Calculated properties

Crystal & Space group & System & Theory & Remark & Result \\
\hline
2H-MoS2 & P63/mmc & P on S's site next to W on Mo's site & HSE06 hybrid DFT & - & net spin moment (charge -1) 0 μB \\
θ-aluminum oxide & - & Al vacancy adjacent to H at an interstitial site & HSE06 hybrid DFT & v_Al–H_i(-4) may not be converged & net spin moment (charge -4) 0 μB \\